DFT results

Ga5AlP2Sb4 [P3m1] was studied in rVV10 (remark: doubtful: it includes the strain energy of another functional's geometry), where its formation energy equals -0.15 eV per atom.
Within r2SCAN+rVV10, tetragonal Ag2MgGeTe4 [I-42m] is found to have an E_above_hull of 37 meV/atom, an atomisation energy per atom of 3.06 eV per atom, a theoretical density of 5.43 g/cm^3 and a ΔHf (incl. SOC) of -0.274 eV per atom.
Within DFT (r2SCAN), fcc Ta is found to have an electronic density of states near the Fermi level (within about 0.2 eV) of 1.107 states/eV per atom and a mean Fermi velocity ⟨vF⟩ of 5.853 10⁵ m/s.
triclinic C18H12ClN3O3 [P-1] was studied in DD-PBE0+SOC, where its calculated energy gap equals 4.32 eV.
orthorhombic FrSF5 [Pnma] was studied in DFT (r2SCAN), where its mean Bader effective charge QB of Fr equals 0.97 e, its mean Bader effective charge QB of S equals 2.38 e and its mean Bader effective charge QB of F equals -0.67 e.
amorphous Fe77B12Zr11 was studied in DFT (r2SCAN) (remark: a learned potential made the glass), where its density (d) equals 7.331 g/cm^3 and its E_form equals 0.039 eV per atom.
Within HSE06 + spin-orbit coupling, mobile electrons in tetragonal K3SiF7 [P4/mbm] is found to have a Seebeck coefficient (1e+18 cm⁻³ doping, 900 K) of -558 μV/K, a Seebeck coefficient (1e+19 cm⁻³ doping, 900 K) of -361 μV/K and a Seebeck coefficient (1e+20 cm⁻³ doping, 900 K) of -176 μV/K.
Within r2SCAN+rVV10, triclinic C13H15NO4 [P-1] is found to have an energy separation between the two highest valence bands of 0.29 eV.
Within DFT (r2SCAN), monoclinic copper scandium selenide (CuSc6Se5) [C2/m] (remark: metallic, and in good metals electrons carry most of the heat) is found to have a bulk/shear modulus ratio of 1.52, a vl of 5.47 km/s, a vt of 3.24 km/s, a Debye velocity of 3.59 km/s, a Debye temperature of 391 K and a minimal lattice thermal conductivity (k_min) of 0.89 W/m-K.
Within SevenNet-l3i5 (machine-learned potential), orthorhombic ZnLi2SiS4 [Pmn21] (remark: without LO-TO splitting) is found to have a highest Γ-point phonon frequency of 509 cm^-1.
Ba5SbP2 [I4/mcm] was studied in r2SCAN+rVV10, where its shear modulus μ equals 19.4 GPa, its E-modulus equals 47.9 GPa, its Poisson's ratio σ equals 0.23, its theoretical density equals 4.82 g/cm^3, its bulk modulus of elasticity equals 29.7 GPa and its AU equals 0.09.
Within hybrid DFT (HSE06), monoclinic Fr2Tl2I3Br [Pm] is found to have a mean atomic volume of 51.1 Å³/atom.